First-principles data

RbMgBi (P4/nmm) by DFT (r2SCAN) -> softest optical mode frequency at q = 0 (negative if unstable) 53.04 cm^-1, directionally averaged lattice thermal conductivity κ_L at 300 K 2.877 W/mK, κ_ph(300 K) perpendicular to the c axis 3.774 W/mK, lattice contribution to the c-axis thermal conductivity at 300 K 1.081 W/mK, directionally averaged lattice thermal conductivity at 300 K without isotope scattering 2.947 W/mK